Crystal, Space group, System, Theory, Remark, Magnetic moment per atom [μB/atom]
Mn2GaGe, I4mm, "(110) surface, 7.7 Å film", SCAN+rVV10, -, 1.83
Na2Zn2S3, P21/c, -, DFT-r2SCAN, -, 0.00
TiVMo2O6, R3, [0001] axis strained uniaxially by +2%, DFT-HSE06, doubtful, 0.10
Li2Cr2(HPO4)3(PO4), P1, -, r2SCAN+U, -, 0.19
Sr2InWO6, P21/c, -, r2SCAN+U, -, 0.10
TiMo2CN2, P3m1, -, r2SCAN+rVV10, -, 0.09
GdMg2Ag, Fm-3m, -, DFT-r2SCAN, -, 0.00
Ti3CrMn4, P4/mmm, -, DFT-r2SCAN, -, 0.35